[r2SCAN+rVV10] C12H15ClN2OS [P-1]: minimum carbon–sulfur bond distance d_min = 1.77 Å
[r2SCAN meta-GGA] Rb2O2F2 [P21/c]: smallest oxygen–oxygen separation d_min = 1.20 Å, minimum rubidium–fluorine bond distance d_min = 2.76 Å